Simulation summary

When LaTaReO6 (space group P-4n2, No. 118) is calculated with r2SCAN meta-GGA, the unit cell volume is 482.4 Å³ and the number of formula units Z is 4.

When hcp potassium (space group P6_3/mmc, No. 194) is calculated with AM05, the cell volume (2 atoms) is 125.2 Å³ and the volume per atom is 62.61 Å³.

We ran r2SCAN meta-GGA on NiPt2 (space group R-3m, No. 166) and found that its conventional cell volume (hexagonal axes) is 509.4 Å³ and its number of formula units Z is 12.

When vanadium(III) oxyfluoride (VOF) (space group Pna2_1, No. 33) is calculated with r²SCAN+U, the unit cell volume is 129.8 Å³ and the number of formula units Z is 4.

We ran r2SCAN meta-GGA on BeHgGe2As4 (space group I-42m, No. 121) and found that its cell volume (Z = 2) is 357.4 Å³ and its volume per atom is 22.34 Å³.

We ran DFT (PBEsol) on CuZn5O6 (space group P3m1, No. 156) (remark: doubtful: the cell isn't fully relaxed) and found that its conventional cell volume (Z = 1) is 140.2 Å³.

We ran MACE-MPA-0 (machine-learned potential) on TiRuIrPt (space group Pmmm, No. 47) and found that its unit cell volume is 59.01 Å³ and its number of formula units Z is 1.

We ran PET-MAD-S 1.6 (machine-learned potential) on WSiC2 (space group P3m1) and found that its cell volume V is 91.36 Å³, its number of formula units Z is 2 and its volume per atom is 11.42 Å³.